- silicon, N-Sn pair (N<sub>i</sub>–Sn<sub>Si</sub>): r2SCAN transition level above valence band (+1/0) 0.36 eV, transition level above valence band (0/-1) 0.80 eV
- a-HfO<sub>2</sub>, W incorporated on the Hf site, averaged over sites: r2SCAN (remark: the same calculation in HSE06 failed its lab check; a learned potential made the glass) transition level above valence band (+2/+1) 2.32 eV, transition level above valence band (+1/0) 2.92 eV, transition level above valence band (0/-1) 3.66 eV
- cubic yttrium oxide, Zr-F pair (Zr<sub>Y</sub>–F<sub>O</sub>): PBE0 transition level above valence band (+2/+1) 4.91 eV, transition level above valence band (+1/0) 5.11 eV, transition level above valence band (0/-1) 5.66 eV, transition level above valence band (-1/-2) 5.92 eV
- cubic Sc2O3 (Ia-3), Al on Sc's site next to Al on Sc's site: HSE06 transition level above valence band (0/-1) 5.57 eV, transition level below conduction band (0/-1) 0.13 eV
- CuAl<sub>3</sub>P<sub>2</sub>Se<sub>2</sub> (P-4m2, No. 115), N incorporated on the Se sublattice: HSE06 (remark: further charges may be stable) transition level above valence band (0/-1) 0.58 eV, transition level below conduction band (0/-1) 1.33 eV
- Er2MgSe4 (Fd-3m), interstitial Mg: r2SCAN+rVV10 with HSE06 band edges (remark: further charges may be stable; 4f levels left out) transition level above valence band (+2/+1) 2.04 eV, transition level below conduction band (+2/+1) 0.14 eV, transition level above valence band (+1/0) 2.15 eV, transition level below conduction band (+1/0) 0.03 eV
- cuprite (cuprous oxide), Zn-Zn pair (Zn<sub>Cu</sub>–Zn<sub>Cu</sub>): HSE06 (remark: the host may rearrange around Zn_Cu–Zn_Cu(-1)) transition level above valence band (0/-1) 1.89 eV, transition level below conduction band (0/-1) 0.14 eV
- Mg4TeSe3 (R3m), Tb on Mg's site, site 3a at 0 0 0.49: r2SCAN+rVV10 with HSE06 band edges (remark: further charges may be stable; 4f levels left out) transition level above valence band (+1/0) 2.04 eV, transition level below conduction band (+1/0) 0.42 eV
- Na<sub>8</sub>GeAs<sub>4</sub> (Fd-3m, No. 227), Ge-on-Na antisite, 48f site, fractional coordinates 0.4, 0.12, 0.12: HSE06 transition level above valence band (+1/0) 0.68 eV, transition level below conduction band (+1/0) 0.02 eV
- Ca2MgWO6 (P21/c), V on Mg's site: HSE06 transition level above valence band (+3/+2) 1.91 eV, transition level below conduction band (+3/+2) 2.94 eV, transition level above valence band (+2/+1) 2.73 eV, transition level below conduction band (+2/+1) 2.12 eV, transition level above valence band (+1/0) 3.90 eV, transition level below conduction band (+1/0) 0.95 eV
- BaAl<sub>4</sub>O<sub>7</sub> (Pnma, No. 62), K incorporated on the Ba sublattice: r2SCAN with HSE06 band edges (remark: further charges may be stable) transition level above valence band (0/-1) 1.59 eV, transition level below conduction band (0/-1) 4.44 eV
- Rb2S2 (P-62m), As on S's site, site 4h at 1/3 2/3 0.18: DD-RSH-CAM transition level above valence band (+1/0) 1.61 eV, transition level below conduction band (+1/0) 2.69 eV, transition level above valence band (0/-1) 3.13 eV, transition level below conduction band (0/-1) 1.17 eV
- Cu2InGaS4 (I-4), F on S's site: r2SCAN with HSE06 band edges (remark: further charges may be stable) transition level above valence band (+1/-1) 1.25 eV, transition level below conduction band (+1/-1) 0.42 eV
- beta-silicon nitride (P6<sub>3</sub>/m, No. 176), In incorporated on the Si sublattice: DD-RSH-CAM (remark: further charges may be stable) transition level above valence band (0/-1) 1.44 eV, transition level below conduction band (0/-1) 5.48 eV
- a-TiO<sub>2</sub>, Br incorporated on the O site, averaged over sites: HSE06 (remark: this method failed its lab check; a learned potential made the glass) transition level above valence band (+1/0) 3.48 eV, transition level below conduction band (+1/0) 0.76 eV
- cubic scandium nitride, O incorporated on the N sublattice: r2SCAN with HSE06 band edges (remark: further charges may be stable; Its formation energy is below zero at every Fermi level, so either the crystal takes up this defect in bulk, or a competing phase that would limit it isn't listed) transition level above valence band (+1/0) 0.92 eV, transition level below conduction band (+1/0) 0.00 eV
- indium phosphide, vacancy-Cd pair (V<sub>In</sub>–Cd<sub>In</sub>): HSE06 (remark: Cd_In–v_In(0) can rearrange into a lower defect; the host may rearrange around Cd_In–v_In(0); Cd_In–v_In can rearrange into a lower defect) transition level above valence band (0/-3) 1.23 eV, transition level below conduction band (0/-3) 0.12 eV
- γ-magnesium orthogermanate, Gd incorporated on the Mg sublattice: HSE06 (remark: further charges may be stable; 4f levels left out) transition level above valence band (+1/0) 5.15 eV, transition level below conduction band (+1/0) 0.07 eV
- Sb<sub>2</sub>TeSe<sub>2</sub> (R-3m, No. 166), Se vacancy: r2SCAN+rVV10 with HSE06 band edges (remark: further charges may be stable) transition level above valence band (+2/0) 0.43 eV, transition level below conduction band (+2/0) 0.30 eV
- MgCdSe2 (P-4m2), Cd on Mg's site: DD-RSH-CAM transition level above valence band (+2/0) 0.12 eV, transition level below conduction band (+2/0) 3.08 eV
- GaAl<sub>3</sub>N<sub>4</sub> (P-43m, No. 215), N-on-Ga antisite: DD-RSH-CAM transition level above valence band (+2/+1) 1.83 eV, transition level below conduction band (+2/+1) 3.66 eV, transition level above valence band (+1/0) 2.75 eV, transition level below conduction band (+1/0) 2.74 eV, transition level above valence band (0/-1) 3.41 eV, transition level below conduction band (0/-1) 2.08 eV
- Sr<sub>3</sub>Si<sub>2</sub>As<sub>4</sub> (C2/c, No. 15), Te incorporated on the As sublattice, 8f site, fractional coordinates 0.24, 0.43, 0.25: r2SCAN+rVV10 with HSE06 band edges transition level above valence band (+1/0) 1.47 eV, transition level below conduction band (+1/0) 0.03 eV
- monoclinic sodium antimony disulfide (C2/c, No. 15), Yb incorporated on the Na sublattice: r2SCAN with HSE06 band edges (remark: further charges may be stable) transition level above valence band (+2/+1) 0.41 eV, transition level below conduction band (+2/+1) 1.17 eV, transition level above valence band (+1/-1) 1.21 eV, transition level below conduction band (+1/-1) 0.37 eV
- columbite magnesium niobate, F incorporated on the O sublattice, 8d site (0.08, 0.12, 0.59): r2SCAN with HSE06 band edges transition level above valence band (+1/0) 3.96 eV, transition level above valence band (0/-1) 4.19 eV
- Na3SbO3 (I-43m), interstitial Sb: HSE06 (remark: further charges may be stable) transition level above valence band (+1/0) 2.10 eV, transition level below conduction band (+1/0) 1.99 eV, transition level above valence band (0/-1) 2.48 eV, transition level below conduction band (0/-1) 1.61 eV
- AgZnInTe3 (Cm), Te vacancy, site 2a at 0.49 0 0.25: DD-RSH-CAM (remark: further charges may be stable) transition level above valence band (+2/0) 0.21 eV, transition level below conduction band (+2/0) 1.11 eV
- Sr<sub>3</sub>AlAs<sub>3</sub> (Cmce, No. 64), Mg incorporated on the Al sublattice: HSE06 (remark: further charges may be stable) transition level above valence band (0/-1) 0.10 eV, transition level below conduction band (0/-1) 1.49 eV
- GaNbO4 (C2/m), W on Nb's site: HSE06 (remark: further charges may be stable) transition level above valence band (+1/0) 3.98 eV, transition level below conduction band (+1/0) 1.14 eV
- 2H-tungsten diselenide, vacancy-Cl pair (V<sub>W</sub>–Cl<sub>Se</sub>): HSE06 (remark: Cl_Se–v_W(-3) may not be converged; at or just beyond a band edge in HSE06) transition level above valence band (-2/-3) 1.50 eV, transition level below conduction band (-2/-3) -0.05 eV
- a-InGaZnO<sub>4</sub>, C incorporated on the O site, averaged over sites: HSE06 (remark: this method failed its lab check; a learned potential made the glass; often metastable) transition level above valence band (+2/+1) 2.73 eV, transition level below conduction band (+2/+1) -0.04 eV, transition level above valence band (+1/0) 2.64 eV, transition level below conduction band (+1/0) 0.05 eV, transition level above valence band (0/-1) 3.21 eV, transition level below conduction band (0/-1) -0.52 eV
- bixbyite indium oxide, Mo-Hf pair (Mo<sub>In</sub>–Hf<sub>In</sub>): HSE06 (remark: Hf_In–Mo_In(+4) may not be converged) transition level above valence band (+4/+3) 1.32 eV, transition level below conduction band (+4/+3) 1.28 eV
- Ba3SrO4 (Cmmm), Sr on Ba's site, site 4f at 0.25 0.25 0.5: r2SCAN with HSE06 band edges (remark: Its formation energy is below zero at every Fermi level, so either the crystal takes up this defect in bulk, or a competing phase that would limit it isn't listed) transition level above valence band (+1/0) 0.05 eV, transition level below conduction band (+1/0) 3.35 eV